Simulation summary

When Mg2NiGa (P6_3/mmc) is calculated with r2SCAN meta-GGA, the real part of the relative permittivity at 633 nm is -3.9 and the ε_2 at 633 nm is 22.
When LaRh2GeP (P4/nmm) is calculated with r2SCAN meta-GGA, the real part of the relative permittivity at 633 nm is -0.91 and the ε_2 at 633 nm is 12.
When Nb3Pd2 (I4/mmm) is calculated with r2SCAN meta-GGA, the real part of the relative permittivity at 633 nm is -9.6 and the ε_2 at 633 nm is 26.
When ScSnO2 (R-3m) is calculated with r2SCAN meta-GGA, the real part of the relative permittivity at 633 nm is -5.3 and the ε_2 at 633 nm is 0.88.
When LaCoIn2Te (P4/mmm) is calculated with r2SCAN+rVV10, the real part of the relative permittivity at 633 nm is 14 and the ε_2 at 633 nm is 13.
We ran r2SCAN meta-GGA on PrNi2In (Pmma) and found that its real part of the relative permittivity at 633 nm is -1.9 and its ε_2 at 633 nm is 18.
We ran r2SCAN meta-GGA on Au5In (Cmmm) and found that its real part of the relative permittivity at 633 nm is -13 and its ε_2 at 633 nm is 8.6.
When PuGa2 (P6/mmm) is calculated with r2SCAN meta-GGA, the real part of the relative permittivity at 633 nm is -0.07 and the ε_2 at 633 nm is 14.